DFT results

[DFT-HSE06] orthorhombic lanthanum tantalate, carriers: electrons: least vertical distance from the electrons' band to the next, near its edge, in HSE06 without spin-orbit coupling, up to 5 eV = 0.00 eV